First-principles data

Task: estimate the r2SCAN meta-GGA result for Pt2RhB (Pmmn, no. 59).
Answer: per-atom electron population of the occupied Rh(4d) states 8.2, normalized first moment of the occupied Rh 4d projected density of states about E_F -2.79 eV, per-atom electron population of the occupied Pt(5d) states 8.9, normalized first moment of the occupied Pt 5d projected density of states about E_F -3.69 eV, per-atom electron population of the occupied B(2p) states 2.4 and normalized first moment of the occupied B 2p projected density of states about E_F -5.48 eV

Task: estimate the r²SCAN+U result for Ni2CuF6 (P4_2/mnm, no. 136).
Answer: per-atom electron population of the occupied Cu(3d) states 9.1, occupied Cu 3d band center relative to the valence band maximum -3.20 eV, per-atom electron population of the occupied Ni(3d) states 8.1, occupied Ni 3d band center relative to the valence band maximum -1.98 eV, per-atom electron population of the occupied F(2p) states 5.7 and occupied F 2p band center relative to the valence band maximum -3.58 eV